* orthorhombic WCu (Cmme): DFT (PBEsol) unit cell volume (8 atoms) 111.0 Å³
* tetragonal Ga₂PN (P4/mmm): DFT (PBEsol) unit cell volume 52.96 Å³, number of atoms in the cell 4
* CdMgSSe (R3m): DFT (PBE) unit cell volume (hexagonal axes) 315.4 Å³, number of formula units Z 3
* tetragonal Mn₄Ni₇Zn (P4mm): DFT (r2SCAN) unit cell volume 139.6 Å³, number of atoms in the cell 12
* cubic BaSrAgP (F4̄3m): PET-MAD-S 1.6 (machine-learned potential) unit cell volume (Z = 4) 467.5 Å³, volume per atom 29.22 Å³
* cubic Ag₄Br₃Cl (Pm3̄m): PET-OMAD-S (machine-learned potential) unit cell volume 177.8 Å³, number of atoms in the cell 8
* orthorhombic K₂SeS₂ (Cmc2₁): r2SCAN+rVV10 unit cell volume (Z = 4) 541.2 Å³, volume per atom 27.06 Å³
* tetragonal zirconium monotelluride (P4/nmm): r2SCAN+rVV10 unit cell volume (Z = 2) 101.4 Å³, volume per atom 25.34 Å³
* monoclinic Y₃AgSn₃ (C2/m): DFT (r2SCAN) unit cell volume (28 atoms) 726.3 Å³, volume per atom 25.94 Å³
* rhombohedral K₄BeP₂ (R3̄m): r2SCAN+rVV10 unit cell volume (hexagonal axes, Z = 3) 663.2 Å³
* tetragonal lanthanum oxybromide (P4/nmm): hybrid DFT (HSE06) unit cell volume (Z = 2) 141.8 Å³
* trigonal Ta₂VO₆ (P3̄1m): DFT (r2SCAN) unit cell volume 105.2 Å³, number of formula units Z 1
* tetragonal RhPtAl₂ (P4/mmm): LAK unit cell volume (4 atoms) 56.30 Å³, volume per atom 14.07 Å³
* orthorhombic Cs₂PbSnBr₃Cl₃ (Cmmm): DFT (PBEsol) unit cell volume 737.9 Å³, number of atoms in the cell 20, volume per atom 36.90 Å³
* tetragonal Ra₂ScZrO₅F (P4mm): hybrid DFT (HSE06) unit cell volume (10 atoms) 151.2 Å³
* hexagonal Sc₂YAlO₆ (P6̄m2): SevenNet-0 (machine-learned potential) unit cell volume 125.5 Å³, number of atoms in the cell 10
* trigonal Zn₆SeS₅ (P31m): PET-MAD-S 1.6 (machine-learned potential) unit cell volume 241.3 Å³, number of formula units Z 1
* In4P2AsSb (R3m): GFN1-xTB (tight binding) unit cell volume (hexagonal axes) 687.2 Å³, number of formula units Z 3
* tetragonal Ga₅P₂As₂Sb (I4̄m2): GFN1-xTB (tight binding) unit cell volume (20 atoms) 486.4 Å³
* Ga4Al3N7 (R3m): hybrid DFT (HSE06) unit cell volume (hexagonal axes) 371.2 Å³, number of formula units Z 3
* orthorhombic Sr₄AgPSe₂ (Cmmm): DFT (r2SCAN) unit cell volume (Z = 2) 508.2 Å³
* orthorhombic NbFeP (Pnma): DFT (PBEsol) unit cell volume (12 atoms) 148.9 Å³, volume per atom 12.41 Å³
* orthorhombic IrCoSi₂ (Pmn2₁): SevenNet-0 (machine-learned potential) unit cell volume (Z = 2) 105.0 Å³
* tetragonal Mg₂Zn₄GeO₈ (I4/mmm): DFT (PBEsol) unit cell volume 304.6 Å³, number of formula units Z 2
* alpha-disodium tetraborate: DFT (r2SCAN) unit cell volume (Z = 4) 584.0 Å³
* hexagonal Sc₃TaN₄ (P6₃/mmc): DFT (r2SCAN) unit cell volume (Z = 2) 175.8 Å³
* Y2Ga2AlInN6 (P1): DFT (PBE) unit cell volume 168.9 Å³, number of formula units Z 1
* hexagonal CrTi₆C₄Zr (P6̄m2): PET-OMat-S (machine-learned potential) unit cell volume 155.9 Å³, number of formula units Z 1
* CSi5 (P3m1): GFN1-xTB (tight binding) unit cell volume (6 atoms) 109.8 Å³, volume per atom 18.30 Å³
* SnO2 (Pbcn): DFT (r2SCAN) unit cell volume (Z = 12) 432.4 Å³, volume per atom 12.01 Å³
* tetragonal BaPtSnGe₂ (I4mm): AM05 unit cell volume (10 atoms) 229.3 Å³
* orthorhombic K₂AgInP₂ (Ibam): r2SCAN+rVV10 unit cell volume 645.8 Å³, number of formula units Z 4